Li<sub>2</sub>Np<sub>2</sub>VS<sub>6</sub> [C2/m] by DFT-r2SCAN -> unit cell volume 468.6 Å³, number of formula units Z 2, volume per atom 21.30 Å³
RbRh5S8 [C2/m] by DFT-HSE06 -> unit cell volume 525.8 Å³, number of formula units Z 2
In<sub>2</sub>AlO<sub>4</sub> [P6<sub>3</sub>/mmc] by DFT-r2SCAN -> unit cell volume 166.3 Å³, number of formula units Z 2, volume per atom 11.88 Å³
Pd<sub>5</sub>AuBi<sub>4</sub> [Immm] by DFT-r2SCAN -> unit cell volume (Z = 2) 426.7 Å³